DFT results

When a film of cubic KMgH$_3$(100) on tetragonal ZnIn$_2$Se$_4$(100) is calculated with r2SCAN+rVV10, the work of separation (WoS) is 0.337 J/m^2, the minimum interfacial distance is 1.47 angstrom and the interface dipole is -2.36 eV. We ran r2SCAN+U on tetragonal CuNiPuO$_6$ in P4$_2$nm and found that its calculated band gap is 0.00 eV. When n-type carriers in monoclinic ordered Mg$_{0.25}$Zn$_{0.75}$O in Cm is calculated with HSE06 with spin–orbit coupling, the (S²σ/τ)_max at T = 300 K is 2.2 ×10¹⁰ W/(m K² s), the (S²σ/τ)_max at T = 600 K is 6.1 ×10¹⁰ W/(m K² s) and the (S²σ/τ)_max at T = 900 K is 11 ×10¹⁰ W/(m K² s). We ran the RPA on formation and cohesion (on r2SCAN's orbitals) on hexagonal Sc$_3$Sn in P6$_3$/mmc and found that its RPA cohesive energy is 4.21 eV per atom. We ran r2SCAN on monoclinic Li$_2$Nb$_2$SeS$_5$ in Cm and found that its volume is 17.6 Å³ per atom. When orthorhombic Ca$_6$Pd$_5$In in Immm is calculated with r2SCAN, the abs. cross section per particle volume (small sphere in water, 400–700 nm) is 42 μm²/μm³ and the abs. cross section per particle volume (small sphere in water, 700–1350 nm) is 4.1 μm²/μm³. We ran HSE06 on orthorhombic BaY$_2$MgO$_5$ in Pnma and found that its net magnetization is 0.00 μB per atom. We ran r2SCAN+rVV10 on a film of cubic CoSi(110) on rhombohedral LiTaO$_3$(11-20) and found that its minimum interfacial distance is 1.67 angstrom and its interface dipole is 1.13 eV. We ran PBEsol on tetragonal Al$_2$SSe$_2$ in I4$_1$md and found that its volume is 26.8 Å³ per atom. When monoclinic Na$_3$Cr$_2$TiSe$_6$ in C2/m is calculated with r2SCAN, the volume is 21.1 Å³ per atom. When monoclinic Ni$_2$WO$_6$ in P2/c is calculated with r2SCAN+U, the mass per unit volume is 5.58 g/cm3 and the decomposition energy (negative if stable) is 93 meV/atom. We ran r2SCAN on rhombohedral ordered Zr$_{0.5}$Ti$_{0.5}$N in R-3m and found that its ω$_{max}$ is 557 1/cm, its mean phonon frequency is 355 1/cm, its Debye temperature from the mean phonon frequency is 680 K, its largest phonon band gap is 180 1/cm, its ZPE is 65.9 meV/atom and its heat capacity per unit mass at constant volume and 298 K is 0.460 J/(g K). When MgSn(PO4)2 in C2/m (at 300 K) is calculated with r2SCAN, the wavenumber below which vibrational modes carry 50% of the heat current is 81 1/cm and the wavenumber below which vibrational modes carry 90% of the heat current is 228 1/cm. We ran r2SCAN on a tetragonal Fe$_4$Al(231) slab in I4/m and found that its specific surface energy is 2.35 J/m^2. We ran r2SCAN+rVV10 on a neutral In vacancy defect in orthorhombic AgInTeSe in I2$_1$2$_1$2$_1$ (in the indium-rich limit) and found that its formation energy before geometry optimization is 3.99 eV. When triclinic C$_{10}$H$_{11}$NO$_3$S in P-1 is calculated with r2SCAN+rVV10, the mean Bader charge on carbon atoms is 0.14 e, the mean Bader charge on hydrogen atoms is 0.08 e, the mean Bader charge on oxygen atoms is -1.31 e, the mean Bader charge on nitrogen atoms is -1.41 e and the mean Bader charge on sulfur atoms is 3.12 e. When a two-dimensional crystal of Bi$_2$O$_2$ClBr (under an in-plane biaxial strain of -2%) is calculated with LDA (remark: without LO-TO splitting), the highest optical phonon frequency at Γ is 545 1/cm. When cubic SrLaAuIn in F-43m is calculated with r2SCAN, the interband ε$_2$ at 3 eV is 5.4 and the interband ε$_2$ at 5 eV is 5.5. When La2NiGa12 in P4/nbm is calculated with r2SCAN, the real part of the dielectric constant at a wavelength of 633 nm is 2.0 and the imaginary part of the dielectric constant at a wavelength of 633 nm is 27. When a neutral Ti vacancy defect in Cu3Au-type TiPt$_3$ (in the titanium-rich limit) is calculated with r2SCAN, the defect formation enthalpy ΔH$_f$ is 2.66 eV. We ran r2SCAN on rhombohedral RbNa$_2$SmI$_6$ in R3 and found that its dimensionless Fröhlich hole–LO-phonon coupling strength is 6.5 and its Fröhlich α for electrons is 10. We ran r2SCAN+U on rutile FeF2 in P42/mnm and found that its shear modulus μ is 34 GPa and its Young's modulus is 93 GPa. We ran r2SCAN on hexagonal ZrCo$_6$As$_4$ in P-6m2 and found that its Zr 4d contribution to N(E$_F$) in states per eV per Zr atom is 0.35, its Co 3d contribution to N(E$_F$) in states per eV per Co atom is 0.41, its As 4s contribution to N(E$_F$) in states per eV per As atom is 0.026 and its As 4p contribution to N(E$_F$) in states per eV per As atom is 0.14. We ran HSE06 on a tetragonal Mg$_2$NbPd$_3$(101) slab in P4/mmm (5.6 Å thick) and found that its calculated band gap is 0.00 eV.